Calculated properties

## monoclinic La2ZnS4 (space group No. 11)
r²SCAN results
hull distance: 83 meV/atom
cohesive energy: 5.02 eV atom⁻¹
ρ: 4.71 g/cc

## monoclinic Sr6AsN2Cl3 (space group No. 12)
r2SCAN+rVV10 results
hull distance: 49 meV/atom
cohesive energy: 4.14 eV atom⁻¹
ρ: 4.01 g/cc

## triclinic CsVSe2S (space group No. 2)
r2SCAN+rVV10 results
hull distance: 4 meV/atom
cohesive energy: 3.96 eV atom⁻¹
ρ: 4.33 g/cc

## tetragonal Cs3P7 (space group No. 76)
r2SCAN+rVV10 results
hull distance: 0.0 meV/atom
cohesive energy: 3.27 eV atom⁻¹
ρ: 3.02 g/cc

## monoclinic CsMgAsS3 (space group No. 11)
r2SCAN+rVV10 results
hull distance: 124 meV/atom
cohesive energy: 3.47 eV atom⁻¹
ρ: 3.30 g/cc

## triclinic C10H7Br3N2O (space group No. 2)
r2SCAN+rVV10 results
hull distance: 363 meV/atom
cohesive energy: 4.80 eV atom⁻¹
ρ: 2.42 g/cc

## monoclinic GaH2(BH4) (space group No. 15)
r2SCAN+rVV10 results
hull distance: 63 meV/atom
cohesive energy: 2.89 eV atom⁻¹
ρ: 1.84 g/cc

## monoclinic Sr2Cu2US5 (space group No. 12)
r²SCAN results
hull distance: 0.0 meV/atom
cohesive energy: 4.83 eV atom⁻¹
ρ: 5.34 g/cc
ΔH_f (incl. SOC): -1.663 eV atom⁻¹

## orthorhombic KLuNiO3 (space group No. 63)
r2SCAN+U results
hull distance: 186 meV/atom
ρ: 5.65 g/cc

## triclinic NaCeSn2Cl8 (space group No. 2)
r2SCAN+U results
hull distance: 51 meV/atom
ρ: 3.11 g/cc

## monoclinic Rb2BaThSe4 (space group No. 10)
r2SCAN+rVV10 results
hull distance: 16 meV/atom
cohesive energy: 4.58 eV atom⁻¹
ρ: 5.06 g/cc
ΔH_f (incl. SOC): -1.953 eV atom⁻¹

## C8H18Cl6N10P6 (space group P-1)
r2SCAN+rVV10 results
hull distance: 158 meV/atom
cohesive energy: 4.13 eV atom⁻¹
ρ: 1.97 g/cc

## orthorhombic Li5FeF8 (space group No. 65)
r2SCAN+U results
hull distance: 47 meV/atom
ρ: 2.91 g/cc

## Cs3Sn2Cl7 (space group I4/mmm)
r2SCAN+rVV10 results
hull distance: 26 meV/atom
cohesive energy: 3.34 eV atom⁻¹
ρ: 3.45 g/cc
ΔH_f (incl. SOC): -1.795 eV atom⁻¹

## Sr(OH)I (space group C2/m)
r²SCAN results
hull distance: 0.0 meV/atom
cohesive energy: 4.10 eV atom⁻¹
ρ: 4.01 g/cc
ΔH_f (incl. SOC): -2.033 eV atom⁻¹

## monoclinic InTaOBr2Cl2 (space group No. 5)
r2SCAN+rVV10 results
hull distance: 35 meV/atom
cohesive energy: 4.37 eV atom⁻¹
ρ: 5.13 g/cc
ΔH_f (incl. SOC): -1.594 eV atom⁻¹

## monoclinic MnInVF6 (space group No. 5)
r2SCAN+U results
hull distance: 53 meV/atom
ρ: 3.66 g/cc

## triclinic C13H10CrO5 (space group No. 2)
r2SCAN+rVV10 results
hull distance: 311 meV/atom
cohesive energy: 5.21 eV atom⁻¹
ρ: 1.72 g/cc

## Rb2Tl2Se3 (space group C2/m)
r2SCAN+rVV10 results
hull distance: 74 meV/atom
cohesive energy: 2.86 eV atom⁻¹
ρ: 5.10 g/cc
ΔH_f (incl. SOC): -0.770 eV atom⁻¹

## hexagonal BaMgGe (space group No. 194)
r²SCAN results
hull distance: 89 meV/atom
cohesive energy: 3.10 eV atom⁻¹
ρ: 4.19 g/cc
experiment: BaMgGe (anti-PbFCl type, P4/nmm): density 4.54 g/cm³ (directly measured density)

## monoclinic SrLaMgTaO6 (space group No. 7)
r²SCAN results
hull distance: 0.0 meV/atom
cohesive energy: 6.65 eV atom⁻¹
ρ: 6.90 g/cc
ΔH_f (incl. SOC): -3.402 eV atom⁻¹

## Tl2ZrBr4Cl2 (space group C2/m)
r2SCAN+rVV10 results
hull distance: 0.0 meV/atom
cohesive energy: 3.65 eV atom⁻¹
ρ: 5.47 g/cc
ΔH_f (incl. SOC): -1.472 eV atom⁻¹

## AuOCl (space group R-3)
r²SCAN results
hull distance: 0.0 meV/atom
cohesive energy: 2.81 eV atom⁻¹
ρ: 7.08 g/cc
ΔH_f (incl. SOC): -0.320 eV atom⁻¹

## monoclinic Pd(SeO3)2 (space group No. 14)
r²SCAN results
hull distance: 0.0 meV/atom
cohesive energy: 3.60 eV atom⁻¹
ρ: 4.61 g/cc